Computed values

| formula | symmetry | functional | result |
|---|---|---|---|
| MnHfO3 | R3c | DFT-PBE | volume of the unit cell (hexagonal axes, 30 atoms) 363.3 Å³; volume per atom 12.11 Å³ |
| Zn3Te2S | Cc, No. 9 | r2SCAN+rVV10 | volume of the unit cell (Z = 4) 598.1 Å³; volume per atom 24.92 Å³ |
| Zr2As2S | P-3m1, No. 164 | DFT-PBE | volume of the unit cell 120.3 Å³; number of formula units Z 1 |
| SiGe7 | R3, No. 146 | PET-OMAD-S (machine-learned potential) | volume of the unit cell (hexagonal axes) 490.2 Å³; number of formula units Z 3 |
| SmCe | P4/mmm, No. 123 | DFT-PBEsol | volume of the unit cell 54.27 Å³; number of formula units Z 1; volume per atom 27.14 Å³ |
| TlAlSiO4 | P63, No. 173 | DFT-PBE | volume of the unit cell 218.6 Å³; number of formula units Z 2 |
| HfZrPd3Ag | Imm2, No. 44 | r2SCAN+SOC | volume of the unit cell 416.7 Å³; number of atoms in the cell 24; volume per atom 17.36 Å³ |
| Cd4InGaO6 | P2/m, No. 10 | DFT-r2SCAN | volume of the unit cell 157.5 Å³; number of formula units Z 1 |
| In2SnPb | F222 | DFT-HSE06 | volume of the unit cell (16 atoms) 449.2 Å³; volume per atom 28.08 Å³ |
| NbAu4 | R-3m, No. 166 | PET-OMat-S (machine-learned potential) | volume of the unit cell (hexagonal axes, 15 atoms) 269.9 Å³; volume per atom 18.00 Å³ |
| SnCl2F | I4/mmm, No. 139 | MS-PBEl | volume of the unit cell 488.1 Å³; number of atoms in the cell 16 |
| Sc3Al2N5 | R-3m | PET-OMat-S (machine-learned potential) | volume of the unit cell (hexagonal axes) 308.8 Å³; number of atoms in the cell 30; volume per atom 10.29 Å³ |
| 24R-SiC | - | Tersoff (force field) | volume of the unit cell (hexagonal axes) 497.1 Å³; number of formula units Z 24 |
| YPd2Pb2 | I4/mmm, No. 139 | DFT-r2SCAN | volume of the unit cell 238.3 Å³; number of atoms in the cell 10 |
| NiPt9In2 | P4/mmm | DFT-r2SCAN | volume of the unit cell 187.2 Å³; number of formula units Z 1; volume per atom 15.60 Å³ |
| Cu3NbSe4 | I-42m | DFT-PBEsol | volume of the unit cell (16 atoms) 339.7 Å³; volume per atom 21.23 Å³ |